First-principles data

BaSe3 in Pc by GGA-PBEsol => lowest optical phonon at the zone centre (negative if imaginary) 21.76 cm⁻¹
amorphous As38Ge29Se33 by r²SCAN+rVV10 (remark: a learned potential made the glass; this method failed its lab check; its conductivities tend to be low) => Allen-Feldman thermal conductivity (100 K) 0.168 W/(m K), Allen-Feldman thermal conductivity (150 K) 0.180 W/(m K), Allen-Feldman thermal conductivity (200 K) 0.186 W/(m K), Allen-Feldman thermal conductivity (250 K) 0.189 W/(m K), Allen-Feldman thermal conductivity (400 K) 0.192 W/(m K), Allen-Feldman thermal conductivity (500 K) 0.192 W/(m K)
CuMnSnS4 in Imma, 119Sn Mössbauer spectrum by r²SCAN => isomer shift against CaSnO3 or SnO2 (Sn) 1.26 mm/s, quadrupole splitting (Sn) 0.14 mm/s, field gradient Vzz (Sn) -1.50 ×10²¹ V/m², field gradient's asymmetry (Sn) 0.73
Pb3GaCl7 in C2/m by HSE06 => calculated band gap 4.00 eV
KAgMnCl4 in P2_1/m by r²SCAN+U+rVV10 => energy above hull 81 meV/atom, density 3.19 g/cm³
zinc-blende InSb in F-43m, neutral In vacancy, In-rich by r²SCAN+rVV10 => unrelaxed formation energy 3.08 eV
YZn6Ga6 in Immm by r²SCAN => resistivity times mean free path along worst axis 16.5 ×10⁻¹⁶ Ω m²
Sr3Ca4 in I4/mmm by r²SCAN+rVV10 => formation energy 0.02 eV/atom
La2CuRhO6 in R-3 by r²SCAN shifted to the HSE06 gap => refractive index at long wavelengths 3.99, electronic permittivity 15.9, refractive index at 589 nm 0.50, birefringence at long wavelengths 0.144, birefringence at 589 nm 0.103, onset of direct absorption at 1 per μm 1.08 eV
MgPdIn in Pnma by r²SCAN => nearest neighbours (Pd–In) 2.71 Å, nearest neighbours (Mg–Pd) 2.76 Å
Cs4SiCN4 in C2/m by HSE06 => calculated band gap 2.29 eV
Cu2HgGeSSe3 in Cm, at 2 GPa by GGA-PBEsol => lowest optical phonon at the zone centre (negative if imaginary) 32.46 cm⁻¹
Cu2Ga2TeS3 in C2, (20-1) surface, Cu-terminated, with S beneath and, on the other side, S-terminated, with Ga beneath by r²SCAN => mean surface energy 0.44 J/m², mean tensile surface stress averaged over directions -0.3 N/m
PbInMoF6 in P-31c by HSE06 => calculated band gap 3.09 eV
Rb6Mn2ZrO2F10 in I4/mmm by r²SCAN+U+rVV10 => volume 17.3 Å³/atom
Sr2Hf7O16 in R-3 by r²SCAN => bulk modulus 197 GPa